When Zn₃SnO (zinc tin oxide) (space group Pm3̄m) (start: HSE06) is calculated with G₀W₀@HSE06 with spin-orbit coupling, the G0W0 class margin is 3.83 eV, the E_inv (G0W0, negative for inverted bands) is -3.93 eV and the lasting inversion energy E_inv at the G_0W_0 level is -3.83 eV.
When SrCdInBi2 (space group R-3m) (start: HSE06) is calculated with G₀W₀@HSE06 with spin-orbit coupling, the G0W0 class margin is 0.37 eV, the E_inv (G0W0, negative for inverted bands) is -0.60 eV and the lasting inversion energy E_inv at the G_0W_0 level is -0.37 eV.
When CaSn3Te4 (space group Pm-3m) (start: r²SCAN) is calculated with G0W0's levels and their symmetry (from r2SCAN, with HSE06's spin-orbit coupling), the G0W0 class margin is 0.17 eV and the E_inv (G0W0, negative for inverted bands) is 0.17 eV.
We ran G₀W₀@HSE06 with spin-orbit coupling on HgInBiTe (mercury indium bismuth telluride) (space group Cmmm) (start: HSE06) and found that its G0W0 class margin is 0.17 eV, its E_inv (G0W0, negative for inverted bands) is -0.17 eV and its lasting inversion energy E_inv at the G_0W_0 level is -0.17 eV.
When AuSe (gold selenide) (space group P2₁/c) (start: HSE06) is calculated with G₀W₀@HSE06 with spin-orbit coupling, the G0W0 class margin is 0.52 eV and the E_inv (G0W0, negative for inverted bands) is 0.52 eV.
We ran G₀W₀@HSE06 with spin-orbit coupling on the Ba-Ca-Sn compound BaCaSn₄ (space group P3̄m1) (start: HSE06) and found that its G0W0 class margin is 0.68 eV, its E_inv (G0W0, negative for inverted bands) is -0.68 eV and its lasting inversion energy E_inv at the G_0W_0 level is -0.68 eV.